Calculated properties

Q: What does GGA-PBEsol give for rhombohedral La2MnO6Zn (space group R-3)?
A: The unit cell volume (hexagonal axes, 30 atoms) is 347.2 Å³.